Calculated properties

compound, symmetry, theory, remark, result
PdTeI, #131, r²SCAN+rVV10, -, total spin moment 0.00 μB/formula unit
FrYV₂O₇, #160, DFT-r2SCAN, -, total magnetization per formula unit 0.00 Bohr magnetons
LaTiAs2, Fd-3m, r²SCAN+rVV10, -, total spin moment per formula unit 0.00 μB
La₄Co₃Si₃, #38, DFT-r2SCAN, the magnetic order is undecided, net moment 0.1 μB/formula unit
Ce₄BiN₂Te, #99, DFT-PBE, -, magnetic moment 4.09 μB/formula unit
Ag₃NbTe₄, #215, r²SCAN+rVV10, -, total spin moment 0.00 μB/formula unit
LiBaCuS2, I-4m2, DFT-r2SCAN, -, total magnetic moment 0.00 μB per formula unit
Li₂CuVS₄, #111, r²SCAN+rVV10, -, magnetic moment per formula unit 0.00 μB
Na₃AgIn₄S₈, #166, DFT-PBE, -, magnetic moment per formula unit 0.00 μB
Sr₂MgOsO₆, #225, DFT-PBEsol, another spin order may be lower, net magnetic moment 1.73 μB/formula unit
LiGeBr₃, #1, DFT-r2SCAN, -, total spin moment 0.00 μB per formula unit
Mn₃PbGe₂, #191, WC, another spin order may be lower, magnetic moment per formula unit 5.69 μB
TiVS₄, #10, r²SCAN+D3(BJ), another spin order may be lower, magnetic moment 1.04 μB per formula unit
RhPd3Si2, Pmc21, DFT-r2SCAN, -, magnetic moment per formula unit 0.00 μB
Gd₄GaSbS₉, #41, DFT-PBEsol, in its own antiferromagnetic order, net moment per formula unit 0.00 μB
Ag₇ZnGa₇RhTe₄S₁₂, #1, DFT-r2SCAN, the magnetic order is undecided, magnetic moment 0.00 μB per formula unit